Computed values

Crystal, Space group, Case, Functional, Remark, Result
K2Mg2Be3F12, "P2_13, no. 198", -, DFT-r2SCAN, -, distance to the convex hull 1 meV/atom; cohesive energy (E_coh) 4.98 eV atom⁻¹; ρ 2.65 g/cc
CrMoO3, "R-3, no. 148", -, r2SCAN+U and HSE06, -, static dielectric constant 12
HfRhNiCu, "Pmmm, no. 47", +0.8% (001) biaxial strain, DFT-r2SCAN, -, density of electronic states g(E) within roughly 0.2 eV on either side of the Fermi level 0.260 states/eV per atom; Fermi velocity averaged over the Fermi surface 3.197 10⁵ m/s; ΔE vs. the undeformed cell 1.692 meV/atom; mean in-plane stress (negative in compression) 2.403 GPa
SrRhAl5, "P4/mmm, no. 123", -, DFT-r2SCAN, -, mean atoms-in-molecules (AIM) charge on Sr 1.06 e; mean atoms-in-molecules (AIM) charge on Rh -4.17 e; mean atoms-in-molecules (AIM) charge on Al 0.62 e
TaSiAs, "P4/nmm, no. 129", conduction-band electrons, r2SCAN with spin–orbit coupling, "The undoped crystal's own electrons and holes change the coefficient by 10 μV/K or more up to 10²¹ per cm³ at 300 K, up to 10²¹ at 600 K and up to 10²¹ at 900 K, and the second set's often at heavier doping and lower temperature too. Those values, of which some even have their sign reversed, hang on the overlap, and on giving electrons and holes the same relaxation time. r2SCAN can close a real gap. HSE06 gives these bands no gap", maximum PF/τ at 300 K 5.5 ×10¹⁰ W/(m K² s); maximum PF/τ at 600 K 3.7 ×10¹⁰ W/(m K² s); maximum PF/τ at 900 K 2.0 ×10¹⁰ W/(m K² s)
Hf3Ge2(110) on top of TaB2(10-12), -, -, r2SCAN+rVV10, -, interfacial work of separation 4.14 J/m^2; minimum atom–atom distance between film and substrate 2.04 Å; contact potential across the interface 0.21 eV
chalcopyrite BeGeP2 (001), -, "terminated by a half-occupied layer of P over BeGe, from the bulk band edges", DFT-HSE06, -, surface electron affinity (EA) 4.4 eV
Sr4Nb5O15, "C2/m, no. 12", -, DFT-r2SCAN, -, elastic constant C46 21.3 GPa
HfZr2Al2, "P4/mbm, no. 127", -, DFT-r2SCAN, -, formation energy from the elements -0.4 eV atom⁻¹
ThMgAl44Si14, "P2, no. 3", -, DFT-r2SCAN, -, formation energy from the elements 0.1 eV atom⁻¹
α-PbO2-type germania, "Pbcn, no. 60", "Sb_Ge center, in the growth environment that most promotes this defect", r2SCAN with HSE06 band edges, further charges may be stable, charge-state +1 formation energy (EF at the VB maximum) -2.32 eV; charge-state 0 formation energy (EF at the VB maximum) 1.64 eV
Y6IrO12, "R-3, no. 148", -, DFT-r2SCAN, -, distance to the convex hull 0.0 meV/atom; cohesive energy (E_coh) 6.73 eV atom⁻¹; ρ 5.95 g/cc; SOC-corrected formation energy -3.263 eV atom⁻¹
BaTaVO6, P3, -, r2SCAN with spin–orbit coupling, -, valence-band spin splitting 9 meV; valence-band spin-splitting constant 0.15 eV Å; spin-splitting energy ΔE (CB) 3 meV
copper niobate, "Pbcn, no. 60", -, r2SCAN+U, -, highest magnetic moment on any atom 0.74 μ_B; Js 0.00 T; energy of the lowest non-ferromagnetic order relative to the ferromagnetic state -3 meV per magnetic atom
Cu5MnBr12, "C2/m, no. 12", -, r2SCAN+U+rVV10, -, NN Cu–Br separation 2.43 Å; NN Mn–Br separation 2.59 Å
BaSnGePN5, "P2_12_12_1, no. 19", -, DFT-HSE06, -, computed Eg^dir 3.02 eV
CaAcCr2O8, "I-4m2, no. 119", -, r2SCAN+U, -, maximum integrated spin magnetization within an atomic sphere 0.70 μ_B
Ca3SnF2, "Cmcm, no. 63", -, PBE0+SOC, -, computed energy band gap 2.0 eV
Ba2AgTl3, "Cm, no. 8", -, DFT-r2SCAN, -, maximum ρλ over the transport axes 46.0 ×10⁻¹⁶ Ω m²
CsBiHg2S4, "I222, no. 23", -, r2SCAN with spin–orbit coupling, -, valence-band spin splitting 33 meV; spin-splitting energy ΔE (CB) 85 meV
Sr2GaGeN, "P2_1/m, no. 11", -, HSE06 with spin–orbit coupling, -, undoped Seebeck coefficient along the best-conducting direction at 300 K 629 uV/K; undoped Seebeck coefficient along the best-conducting direction at 600 K 356 uV/K; undoped Seebeck coefficient along the best-conducting direction at 900 K 265 uV/K; zero-doping Seebeck coefficient at 300 K in the second most conductive principal direction -517 uV/K; zero-doping Seebeck coefficient at 600 K in the second most conductive principal direction -320 uV/K; zero-doping Seebeck coefficient at 900 K in the second most conductive principal direction -249 uV/K
Tb(SO4)(OH), P21/c, -, DFT-r2SCAN, 4f levels left out, distance to the convex hull 0.0 meV/atom; ρ 5.08 g/cc
Sr6HfO8, "Fm-3m, no. 225", 600 K, DFT-r2SCAN, -, third-order force as a percentage of the second-order force for classical thermal displacements 23; percent of heat-carrying phonon scattering due to four-phonon processes 10; coherences' conductivity κC as a percentage of total lattice thermal conductivity 18
Cs5PuO6, "C2/m, no. 12", -, DFT-r2SCAN, -, elastic constant C44 10.9 GPa; elastic constant C55 20.5 GPa; elastic constant C66 13.5 GPa; elastic constant C15 8.3 GPa; elastic constant C25 -4.2 GPa; elastic constant C35 2.5 GPa